First-principles data

At the HSE06 level, the (001) surface plane of HfLa2O5 (space group Pnma) (top layer O, then La, from the bulk band edges) shows a surface EA of 0.49 eV.

According to HSE06, the (11-1) surface plane of Ga2Cu2Se3S (space group C2) (top layer GaSe2, then Cu, from the bulk band edges) has a surface EA of 4.18 eV.

At the HSE06 level, the (001) surface plane of cobalt phosphoselenide (CoPSe) (space group Pbca) (top layer Se, then Co, from the bulk band edges) shows a surface EA of 4.07 eV.

According to HSE06, the (011) surface plane of titanium(IV) carbonate (Ti(CO3)2) (space group P2_1/c) (top layer O (out of CO), then C (out of CO) and O, from the bulk band edges) has a surface EA of 6.26 eV.

According to r²SCAN+U, the (11-23) surface of TbFe3(BO3)4 (space group R32) (ending in O over 3 O, from the bulk band edges) (remark: 4f levels left out) has a surface EA of 4.47 eV.

At the HSE06 level, the (10-12) surface plane of Ca2BaSe3 (space group P-3m1) (top layer Ca2BaSe3, then Ca2BaSe3, from the bulk band edges) shows a surface EA of 2.27 eV.

According to r²SCAN, the (010) surface plane of TmSeO3Cl (space group Pnma) (top layer O, then TmSeOCl, from the bulk band edges) (remark: 4f levels left out) has a surface EA of 2.86 eV.

At the HSE06 level, the (100) surface plane of stibnite diantimony trisulfide (top layer S, then Sb, from the bulk band edges) shows a surface EA of 3.95 eV.

According to r²SCAN+rVV10, the (110) surface of MgHgSn2As4 (space group I-4) (ending in MgSnAs2 over HgSnAs2, from the bulk band edges) has a surface EA of 4.85 eV.

At the r²SCAN level, the (11-20) surface plane of magnesium aluminium oxide (MgAl2O4) (space group P3m1) (top layer half a plane of AlO2, then MgAlO2, from the bulk band edges) shows a surface EA of 1.70 eV.

At the HSE06 level, the (001) surface plane of MgSiAsP (space group Cc) (top layer half a plane of MgSi, then AsP, from the bulk band edges) shows a surface EA of 3.23 eV.

At the optB88-vdW level, an atomically thin sheet of HfAg2Cl6 (space group P-31m) (2 layers thick) shows a surface EA of 4.53 eV.